DFT results

Formula  Symmetry  Case  Method  Remark  Result
tetragonal intermetallic LiThPt  P4/nmm  -  r2SCAN  -  mean Bader basin volume (Li) 3.9 Å³; mean Bader basin volume (Th) 24.5 Å³; mean Bader basin volume (Pt) 37.4 Å³
monoclinic gold tin arsenide AuSn2As3  Cc  -  r2SCAN + spin-orbit coupling  The undoped crystal's own electrons and holes change the coefficient by 10 μV/K or more up to 10²⁰ per cm³ at 300 K, up to 10²⁰ at 600 K and up to 10²¹ at 900 K, and the second set's often at heavier doping and lower temperature too. Those values, of which some even have their sign reversed, hang on the overlap, and on giving electrons and holes the same relaxation time. r2SCAN can close a real gap. HSE06 gives these bands no gap  undoped Seebeck coefficient (300 K) -10 μV/K; undoped Seebeck coefficient (600 K) -24 μV/K; undoped Seebeck coefficient (900 K) -36 μV/K
double perovskite Ba2InNbO6  -  at 600 K  r2SCAN  -  median free path (heat carriers) 4.0 nm; median speed (heat carriers) 3.1 km/s; median lifetime (heat carriers) 2.0 ps
orthorhombic CsTl2NbTe2Se2  Fmm2  -  PET-OMat-S (machine-learned potential)  -  shear modulus (Hill average) 6.28 GPa; Young's modulus (Hill average) 16.46 GPa; highest zone-centre vibration of the computed cell 306.7 cm⁻¹; energy of mixing from CsTl2NbTe4 and CsTl2NbSe4 in the I-42m structure -19.20 meV/atom; Poisson's ratio (Hill average) 0.311; longitudinal speed of sound in a polycrystal 2.016 km/s
rhombohedral silver magnesium fluoride AgMgF3  R-3  -  r2SCAN  -  energy above hull 46 meV/atom; cohesive energy 4.17 eV/atom; density 4.71 g/cm³
orthorhombic zinc scandium indium selenide ZnScInSe3  Cmcm  -  r2SCAN+rVV10  -  bulk over shear modulus 1.90; longitudinal sound speed 3.37 km/s; transverse sound speed 1.88 km/s; mean sound speed 2.09 km/s; Debye temperature 215 K; minimum lattice thermal conductivity 0.48 W/(m K)
trigonal BiPdSbO6  P312  -  r2SCAN  -  largest shear thickness coupling k2 3.4 %; largest clamped film e31f 1.00 C/m²; largest harvesting figure 5.7 GPa
cubic perovskite LaCuO3  -  -  r2SCAN  -  field gradient Vzz (La) 0.00 ×10²¹ V/m²; field gradient Vzz (O) 11.9 ×10²¹ V/m²; field gradient's asymmetry (O) 0.00; quadrupole coupling size (O) 7.36 MHz; highest NQR line (O) 2.21 MHz